First-principles data

compound & symmetry & theory & P(EF) [%] \\
\hline
Ru4IrGa5 & P4/mmm & r2SCAN meta-GGA & -4 \\